r2SCAN+rVV10 run on MgGa2SnN4 (space group Pmn2_1) finished: magnetization M = 0.00 μB/atom
vdW-DF2 run on Hf2TaVS8 (space group P3m1) finished: magnetization M = 0.09 μB/atom
r2SCAN+rVV10 run on La8GaBi5 (space group I-4) finished: magnetization M = 0.26 μB/atom
r²SCAN run on Mn6Ga2SnSi3 (space group Cmmm) (remark: doubtful: it relaxed to a cell whose proportions differ from the given one's by over 8%) finished: magnetization M = 1.47 μB/atom
r²SCAN run on Li3US4 (space group P2/c) finished: magnetization M = 0.00 μB/atom
HSE run on ZrIrCo4 (space group F-43m) finished: magnetization M = 1.37 μB/atom
r2SCAN+U+rVV10 run on KAg2MnBr6 (space group P1) finished: magnetization M = 0.00 μB/atom
r2SCAN+rVV10 run on AgZn2InTe4 (space group I-42m) finished: magnetization M = 0.00 μB/atom
rVV10 run on TaMn2 (space group P6_3/mmc) (remark: in its own antiferromagnetic order) finished: magnetization M = 0.00 μB/atom
HSEsol run on CsCl-type TiFe finished: magnetization M = 0.32 μB/atom
r2SCAN+U run on Mo4O11 (space group Pc) finished: magnetization M = 0.03 μB/atom
HSE run on Cu2CdSiS4 (space group Pmn2_1) finished: magnetization M = 0.00 μB/atom
r²SCAN run on Ba2Te3 (space group I41md) finished: magnetization M = 0.00 μB/atom
r²SCAN run on Y2Pt3Si (space group Cm) finished: magnetization M = 0.00 μB/atom
r2SCAN+rVV10 run on Ba2Ni (space group C2/m) finished: magnetization M = 0.00 μB/atom
r2SCAN+rVV10 run on KFeSe2 (space group C2/c) finished: magnetization M = 0.00 μB/atom